Simulation summary

DFT (r2SCAN) predicts that BeZnCdS₂Se in P2₁ has a mass per unit volume of 4.521 g/cc, a mean nearest-neighbour (NN) spacing of 2.247 Å, a unit-cell edge length a of 6.655 Å, a unit-cell parameter b of 6.218 Å, a unit-cell parameter c of 6.717 Å and a β angle of the conventional unit cell of 119.3 degrees.